{"formula": "Ru2Ta", "sg": "P63/mmc", "xc": "r2SCAN meta-GGA", "unit cell volume (Z = 2) [Å³]": 89.86}
{"formula": "Sc2BiF3", "sg": "Cmcm", "xc": "r2SCAN+rVV10", "unit-cell volume (24 atoms) [Å³]": 459.1}
{"formula": "AlW4", "sg": "I4/m", "xc": "r2SCAN meta-GGA", "conventional cell volume [Å³]": 156.5, "number of formula units Z": 2, "volume per atom [Å³]": 15.65}
{"formula": "Ni6FeMn", "sg": "P4/mmm", "xc": "GGA-PBEsol", "cell volume V (8 atoms) [Å³]": 85.72}
{"formula": "AlGaSc", "sg": "Pmma", "xc": "r2SCAN meta-GGA", "unit cell volume [Å³]": 106.8, "number of atoms in the cell": 6}
{"formula": "ZnCuAuRh", "sg": "Pmmm", "xc": "DFT-LDA", "remark": "doubtful: it relaxed to a cell whose proportions differ from the given one's by over 8%", "unit cell volume [Å³]": 53.05, "number of formula units Z": 1, "volume per atom [Å³]": 13.26}
{"formula": "Pd2B", "sg": "Pnnm", "xc": "PET-MAD-S 1.6 (machine-learned potential)", "unit-cell volume [Å³]": 76.17, "number of formula units Z": 2}
{"formula": "CaCu2O3", "sg": "Cmmm", "xc": "r2SCAN meta-GGA", "cell volume (12 atoms) [Å³]": 142.2}
{"formula": "Cr3Ge", "sg": "P63/mmc", "xc": "r2SCAN meta-GGA", "unit-cell volume (Z = 2) [Å³]": 96.41, "volume per atom [Å³]": 12.05}
{"formula": "Sn3MgO4", "sg": "P-1", "xc": "MACE-MPA-0 (machine-learned potential)", "unit cell volume (16 atoms) [Å³]": 300.4}
{"formula": "GaLiSeS", "sg": "I212121", "xc": "r2SCAN+D4", "unit cell volume (16 atoms) [Å³]": 340.0, "volume per atom [Å³]": 21.25}
{"formula": "PbHgSSe", "sg": "P3m1", "xc": "PET-OMat-S (machine-learned potential)", "cell volume (Z = 1) [Å³]": 134.7, "volume per atom [Å³]": 33.68}
{"formula": "HgMn3Te4", "sg": "Pm", "xc": "SevenNet-l3i5 (machine-learned potential)", "remark": "not the ground state", "unit cell volume (8 atoms) [Å³]": 269.7, "volume per atom [Å³]": 33.71}
{"formula": "NbHf2N3", "sg": "P-3m1", "xc": "AM05", "cell volume V (Z = 1) [Å³]": 66.51}
{"formula": "w-BN", "xc": "DFT-LDA", "volume of the unit cell [Å³]": 22.99, "number of atoms in the cell": 4}
{"formula": "BiTbSe3", "sg": "Pnma", "xc": "r2SCAN+rVV10", "conventional cell volume [Å³]": 524.8, "number of atoms in the cell": 20, "volume per atom [Å³]": 26.24}
{"formula": "Pt4La2B", "sg": "P21/m", "xc": "r2SCAN meta-GGA", "unit cell volume [Å³]": 284.1, "number of formula units Z": 2}
{"formula": "In4CuPd", "sg": "P4/mmm", "xc": "DFT-LDA", "volume of the unit cell (6 atoms) [Å³]": 121.7}
{"formula": "MnLi4OCl4", "sg": "Cm", "xc": "r2SCAN meta-GGA", "volume of the unit cell (40 atoms) [Å³]": 632.4}
{"formula": "Ni3La2Ge", "sg": "P-6m2", "xc": "r2SCAN meta-GGA", "volume of the unit cell (Z = 1) [Å³]": 120.5}
{"formula": "rock-salt ScN", "xc": "WC", "conventional cell volume [Å³]": 89.34, "number of formula units Z": 4}
{"formula": "FeMn3ScLuC4", "sg": "C2", "xc": "HSE06 hybrid DFT", "cell volume V (Z = 2) [Å³]": 211.5}
{"formula": "NaRb5SOTe", "sg": "P4mm", "xc": "DFT-LDA", "unit cell volume [Å³]": 347.8, "number of formula units Z": 1}
{"formula": "As2S3", "sg": "P-3m1", "xc": "r2SCAN+rVV10", "conventional cell volume (Z = 1) [Å³]": 102.8}